G₀W₀@PBEsol gives ScCrMn in Amm2 (start: PBEsol) a G0W0/PBEsol hot-electron lifetime at 2 eV of 4.7 fs, an inelastic mean free path λ for electrons at 2 eV from one-shot GW with a PBEsol starting point of 0.6 nm, a hole lifetime at 2 eV (G0W0 on PBEsol) of 2.8 fs, an inelastic mean free path λh for holes at 2 eV from one-shot GW with a PBEsol starting point of 0.3 nm and an inelastic mean free path λ for electrons at 5 eV from one-shot GW with a PBEsol starting point of 0.3 nm.
G₀W₀@PBEsol gives rhombohedral Zr2AsSe in R3m (start: PBEsol) a G0W0/PBEsol hot-electron lifetime at 2 eV of 4.0 fs, an inelastic mean free path λ for electrons at 2 eV from one-shot GW with a PBEsol starting point of 1.2 nm, a hole lifetime at 2 eV (G0W0 on PBEsol) of 5.8 fs, an inelastic mean free path λh for holes at 2 eV from one-shot GW with a PBEsol starting point of 2.6 nm and an inelastic mean free path λ for electrons at 5 eV from one-shot GW with a PBEsol starting point of 0.6 nm.